Computed values

At the HSE06 hybrid DFT level, orthorhombic Cs2Be3S4 (Ibam) shows a theoretical band gap of 3.94 eV.